First-principles data

Calculations on Cs2VI2Br4 (space group I4/mmm) with r2SCAN+U+rVV10 yield a cell volume per atom of 36 Å³/atom.

With r2SCAN, we obtain for TlSr2Al2F11 (space group I4/mmm, #139) a ΔH_f of -3.8 eV atom⁻¹.

Calculations on selenium replacing sulfur in RhSnS (space group P2_1/c, #14) (in the growth regime where the defect forms most readily) with r2SCAN with HSE06 band edges yield a formation energy (charge 0, Fermi level at VBM) of 0.18 eV.

With r2SCAN, we obtain for La2MgPdO6 (space group R-3, #148) a ΔH_f of -2.7 eV atom⁻¹.

Calculations on FeC6O4Cl2·3H2O (space group C2/c) with r2SCAN+U+rVV10 yield an average net Bader charge per Fe atom of 1.59 e, an average net Bader charge per H atom of 0.64 e, an average net Bader charge per C atom of 0.62 e, an average net Bader charge per O atom of -1.24 e and an average net Bader charge per Cl atom of -0.22 e.

With r2SCAN+rVV10 with HSE06 band edges, we obtain for tin replacing bismuth in Bi2S6O21 (space group P-1, #2) (2i site at (0.09, 0.09, 0.27), under the growth conditions most favorable for the defect) a formation energy (charge 0, Fermi level at VBM) of 1.60 eV and a formation energy (charge -1, Fermi level at VBM) of 3.90 eV.

Calculations on Mg2GaPN4 (space group Pmn2_1, #31) (at a temperature of 600 K) with r2SCAN yield a phonon frequency at 50% of cumulative κ_lat (grain size 100 nm) of 122 cm-1 and a phonon frequency at 90% of cumulative κ_lat (grain size 100 nm) of 318 cm-1.

With r2SCAN+SOC, we obtain for Ta3Ni5Sb5 (space group C2) a spin splitting of the valence band of 10 meV, a valence-band spin-splitting strength α_v of 0.18 eV Å and a spin splitting of the conduction band of 7 meV.

With r2SCAN+rVV10, we obtain for Ba2HgS3 (space group Pnma) (at 300 K) a phonon frequency at 50% of cumulative κ_lat (grain size 100 nm) of 36 cm-1 and a phonon frequency at 90% of cumulative κ_lat (grain size 100 nm) of 100 cm-1.

Calculations on Sr3InAlO6 (space group R-3c, #167) with r2SCAN+SOC yield a spin splitting of the valence band of 0.00 meV, a valence-band spin-splitting strength α_v of 0.00 eV Å, a spin splitting of the conduction band of 0.00 meV and a spin-splitting parameter α of the conduction band of 0.00 eV Å.

Calculations on (Al2O3)0.49(P2O5)0.3(B2O3)0.21 glass with r2SCAN+rVV10 (remark: a learned potential made the glass; this method failed its lab check; its conductivities tend to be low) yield a k_AF (T = 600 K) of 1.00 W m⁻¹ K⁻¹.

Calculations on KSrMnBr5 (space group C2/c, #15) with r2SCAN+SOC yield a magnetocrystalline anisotropy K of 0.043 MJ/m³, a MCA energy of 0.078 meV per magnetic atom, an anisotropy field B_a of 0.54 T, a hardness parameter κ of 1.15, a BH_max limit of 8 kJ/m³ and a spin contribution to the magnetization of 0.20 T.